| Compound | Symmetry | Theory | Effective mass of conduction electrons along a direction inclined 15° to the reciprocal lattice vector a* [m₀] | Electron effective mass me* along the b direction [m₀] | Electron effective mass at 15° from the c axis [m₀] |
|---|---|---|---|---|---|
| monoclinic Ag2HgSnTe3S | Cm, no. 8 | r2SCAN+rVV10 | 0.10 | 0.10 | 0.16 |